First-principles data

1. tetragonal Li₂PbSiTe₄ (I4̄2m, no. 121): HSE06+D3 magnetic moment per formula unit 0.00 μB
2. Ba2OsC2 (Fmmm): r2SCAN net magnetic moment 0.52 μB per formula unit
3. triclinic CrTiF₈ (P1̄, no. 2): r2SCAN+U+rVV10 (remark: the magnetic order is undecided) total magnetization per formula unit 0.67 Bohr magnetons
4. tetragonal CrMoO₄F (P4/nmm, no. 129): r2SCAN+U net moment 0.00 μB/formula unit